Simulation summary

compound & symmetry & functional & remark & result \\
\hline
ordered TiPdSi$_{0.5}$Ge$_{0.5}$ & Pmn2$_{1}$ & r2SCAN & - & unit-cell volume 181.1 Å³; number of atoms in the cell 12 \\
AgTi3Se6 & R-3 & PBEsol & - & unit-cell volume (hexagonal axes) 627.6 Å³; number of atoms in the cell 30 \\
Ca$_{5}$Al$_{2}$Bi$_{6}$ & Pbam & r²SCAN+rVV10 & - & unit-cell volume 792.2 Å³; number of formula units Z 2 \\
Ba$_{2}$Ag$_{2}$In & Immm & HSEsol & - & unit-cell volume 305.7 Å³; number of formula units Z 2; volume per atom 30.57 Å³ \\
Na$_{3}$AuIn$_{3}$O$_{8}$ & C2/m & r2SCAN & - & unit-cell volume 394.2 Å³; number of formula units Z 2 \\
NiAs-type niobium monosulfide & - & r²SCAN+SOC & - & unit-cell volume (4 atoms) 63.26 Å³ \\
ordered GeTe$_{0.25}$Se$_{0.75}$ & R3m & PET-MAD-S 1.6 (machine-learned potential) & doubtful: it relaxed to a cell whose proportions differ from the given one's by over 8% & unit-cell volume (hexagonal axes, 24 atoms) 607.2 Å³ \\
tantalum (Ta) & Im-3m & optB86b-vdW & - & unit-cell volume 35.94 Å³; number of atoms in the cell 2; volume per atom 17.97 Å³ \\
SiGe$_{3}$ & Cm & PBEsol & - & unit-cell volume 532.4 Å³; number of formula units Z 6 \\
NbWV$_{2}$S$_{8}$ & Imm2 & PBEsol & - & unit-cell volume (Z = 2) 430.8 Å³ \\
Rb$_{5}$Ti$_{8}$O$_{18}$ & Pm & r2SCAN & - & unit-cell volume (31 atoms) 436.5 Å³ \\
YIrBi & P-62m & r2SCAN & - & unit-cell volume (Z = 3) 201.6 Å³; volume per atom 22.40 Å³ \\
RuSi & F-43m & r2SCAN & - & unit-cell volume (8 atoms) 147.4 Å³; volume per atom 18.42 Å³ \\
Ti$_{2}$Co$_{12}$P$_{7}$ & P-6 & r2SCAN & - & unit-cell volume (21 atoms) 232.3 Å³ \\
CaZrSiGeO7 & P1 & MACE-MPA-0+D3(BJ) (machine-learned potential) & - & unit-cell volume 145.2 Å³; number of formula units Z 1 \\
Th$_{4}$OsSe$_{3}$ & P2/c & r²SCAN+rVV10 & - & unit-cell volume 429.9 Å³; number of formula units Z 2 \\
PdAl$_{4}$Si & R-3m & r2SCAN & - & unit-cell volume (hexagonal axes, Z = 3) 314.5 Å³ \\
sulvanite-type Cu$_{3}$NbTe$_{4}$ & - & r²SCANh & - & unit-cell volume 213.3 Å³; number of formula units Z 1 \\
YPt3P & P4mm & PBEsol & - & unit-cell volume (Z = 1) 85.13 Å³ \\
Th$_{2}$ZnGa$_{3}$ & Fmmm & r2SCAN & - & unit-cell volume (48 atoms) 1066 Å³; volume per atom 22.21 Å³ \\
AsNO & P3$_{2}$ & MS1 & - & unit-cell volume 121.7 Å³; number of atoms in the cell 9; volume per atom 13.52 Å³ \\
TiNb2N3 & P-3m1 & SevenNet-l3i5 (machine-learned potential) & - & unit-cell volume 63.52 Å³; number of atoms in the cell 6 \\
Sc5Sb4Te & C2/m & r²SCAN+rVV10 & - & unit-cell volume 503.0 Å³; number of atoms in the cell 20 \\
BiScTe$_{3}$ & P2/m & r²SCAN+rVV10 & - & unit-cell volume (Z = 2) 326.7 Å³ \\